DFT results

Q: What does r2SCAN+rVV10 give for C4H7N3O2S (P2/c)?
A: The electron band mass is 9.80 m_e.

Task: estimate the r²SCAN result for SiO2 (Cm).
Answer: electron band mass 0.68 m_e
Measurements on SiO2 (amorphous) find an electron mass of 0.5 m_e (film, tunnelling effective mass, thermally grown thin oxide, Fowler-Nordheim tunnelling).

Q: What does OFR2 give for CdZnMg4O6 (C2/m)?
A: The electron band mass is 0.29 m_e.

Q: What does r²SCAN give for AlSc3Mg2O8 (R-3m)?
A: The electron band mass is 1.06 m_e.

Q: What does r2SCAN+rVV10 give for ZnC4N2S4O8F12 (P21/c)?
A: The electron band mass is 13.00 m_e.

Task: estimate the r2SCAN+U result for Co3NiPbO8 (C2/m).
Answer: electron band mass 0.69 m_e

Task: estimate the r²SCAN result for Cd3AsBr2Cl (Pm).
Answer: electron band mass 0.19 m_e

Task: estimate the HSE06 result for ZrSrN2 (R-3m).
Answer: electron band mass 0.29 m_e

Task: estimate the r2SCAN+rVV10 result for Tl2AuBr5 (C2/m).
Answer: electron band mass 0.35 m_e

Q: What does r2SCAN+rVV10 give for C2H2N8O3Pb (C2/c)?
A: The electron band mass is 2.70 m_e.

Q: What does HISS give for YCd2AsO6 (R3)?
A: The electron band mass is 0.34 m_e.

Task: estimate the mBEEF result for IrBa3O6 (C2/m).
Answer: electron band mass 0.88 m_e